Computed values

[PBE] Mo2 Nb1 W1 [Cmm2]: unit cell volume = 131.0 Å³, number of atoms in the cell = 8
[r2SCAN+U+rVV10] Mn2 O7 W1 [P21/c]: unit cell volume (Z = 4) = 402.0 Å³
[r2SCAN] Co8 Fe7 Sb1 [Pm-3m]: conventional cell volume (16 atoms) = 191.7 Å³
[SevenNet-0 (machine-learned potential)] Ge1 O5 Y2 [C2/c]: unit cell volume = 941.1 Å³, number of formula units Z = 8, volume per atom = 14.71 Å³
[r2SCAN+D3(BJ)-ATM] Ga1 Mg2 O6 Pt1 [R3]: volume of the conventional unit cell (hexagonal axes) = 304.0 Å³, number of formula units Z = 3, volume per atom = 10.13 Å³
[HSEsol] Cr1 Si2 [Fddd]: volume of the conventional unit cell = 269.2 Å³, number of formula units Z = 8, volume per atom = 11.22 Å³
[r2SCAN] Cu2 Pd5 Ti1 [I4/mmm]: cell volume V (16 atoms) = 224.3 Å³
[PBE] Co1 Cu1 Ni1 Pt1 [P4mm]: unit-cell volume = 49.93 Å³, number of formula units Z = 1
[MACE-MPA-0 (machine-learned potential)] As1 Ca1 Mn2 P1 [I4mm] (remark: doubtful: it relaxed to a cell whose proportions differ from the given one's by over 8%): unit cell volume = 167.7 Å³, number of formula units Z = 2
[r2SCAN] Fe2 Ge1 Si1 [P4/mmm]: cell volume (4 atoms) = 43.64 Å³, volume per atom = 10.91 Å³
[SOGGA11] Au2 Pd3 Sn3 [R-3m]: cell volume (hexagonal axes) = 464.2 Å³, number of formula units Z = 3, volume per atom = 19.34 Å³
[PBEsol] Mg6 Ni1 O8 [Fm-3m]: cell volume (Z = 4) = 580.8 Å³, volume per atom = 9.681 Å³
[r2SCAN+rVV10] CuC10N2H6Br6 [P-1]: unit cell volume (25 atoms) = 390.5 Å³, volume per atom = 15.62 Å³
[r2SCAN] In1 Mo2 O8 Tl1 [Pnma]: cell volume (Z = 4) = 793.9 Å³
[SevenNet-l3i5 (machine-learned potential)] LaSeCl [Pnma]: volume of the unit cell = 306.8 Å³, number of atoms in the cell = 12
[r2SCAN+rVV10] RbSbS3 [Pca21]: cell volume V (20 atoms) = 585.2 Å³
[r2SCAN+rVV10] Mo2 Te6 Ti1 [C2/m]: unit cell volume (Z = 2) = 484.0 Å³
[PBE] Li4 O4 Sn1 [P-1]: volume of the conventional unit cell (9 atoms) = 103.0 Å³
[r2SCAN+rVV10] Ga1 I4 Na1 [I-4]: unit-cell volume (12 atoms) = 520.8 Å³
[PBEsol] Mo1 P1 Zr1 [P-62m]: unit cell volume (9 atoms) = 140.1 Å³
[r2SCAN+rVV10] Au1 Li2 P1 [Cmcm]: cell volume (16 atoms) = 262.6 Å³, volume per atom = 16.41 Å³
[optB88-vdW] I1 N2 Sc1 V2 [P-6m2]: conventional cell volume = 86.56 Å³, number of atoms in the cell = 6
[PBEsol] C1 Cu1 Ga1 [F-43m]: unit cell volume (Z = 4) = 133.0 Å³
[r2SCAN] rock-salt VC: conventional cell volume (Z = 4) = 71.38 Å³
[PBEsol] C1 Ta1 W1 [P3m1]: conventional cell volume = 38.76 Å³, number of atoms in the cell = 3
[PET-OMat-S (machine-learned potential)] Ge1 Ir1 La1 [I41md]: unit cell volume (Z = 4) = 276.8 Å³
[HSE06] Cd3HgSb4AsP3 [Cm]: cell volume V = 578.7 Å³, number of formula units Z = 2
[PBE+U] NiAl3O6 [Pc]: conventional cell volume = 179.8 Å³, number of formula units Z = 2
[r2SCAN] L12 TaIr3 [Pm-3m]: unit cell volume = 59.20 Å³, number of atoms in the cell = 4
[r2SCAN] B1 Br1 O3 Pb2 [P321]: cell volume V (Z = 1) = 146.3 Å³, volume per atom = 20.90 Å³
[PBEsol] Mo6 Ta1 [R-3m]: volume of the unit cell (hexagonal axes) = 327.6 Å³, number of formula units Z = 3
[PET-MAD-S 1.6 (machine-learned potential)] Al2 Ga1 La2 Si3 [Pm]: cell volume V (Z = 1) = 164.8 Å³